DFT results

crystal; symmetry; system; functional; work function Φ [eV]
La1 S6 Yb3 (001) surface; P21/m; S-terminated, with Yb beneath; r2SCAN+rVV10; 5.58